Calculated properties

r2SCAN meta-GGA predicts that BiIrS (P213) (at 600 K) has a median heat-carrier MFP of 73 nm, a median speed of heat-carrying phonons of 2.1 km/s and a τ_median of heat-conducting phonons of 29 ps. r2SCAN+rVV10 predicts that orthorhombic CdIn₂Br₄ (Pbam) has a cell volume per atom of 32 Å³ per atom. r2SCAN meta-GGA gives rhombohedral MnTi₃Te₆ (R3̄) a density of states at the Fermi energy of 0.49 per eV per atom. r2SCAN meta-GGA gives monoclinic Sc₃ZnIn₃ (C2/m) a net magnetization of 0.1 μ_B/atom. Experimentally, Ta2Ge (phase not stated) has a resistivity of 330 μΩ cm (298 K). r2SCAN meta-GGA predicts that tetragonal Ta₂Ge (I4/mmm) has a room-temperature resistivity of 18 uOhm cm. DFT (PBEsol) predicts that orthorhombic Mo₂AlNi (Cmmm) (remark: without LO-TO splitting) has a top zone-centre optical mode of 389 1/cm. r2SCAN meta-GGA predicts that tetragonal SrCuPtSn₂ (I4̄m2) has a cell volume per atom of 23 Å³ per atom. r2SCAN meta-GGA gives tetragonal ZnInAlSe₄ (I4̄) a refractive index for light polarized perpendicular to the c axis of 2.523 and a refractive index for light polarized along the c axis of 2.510.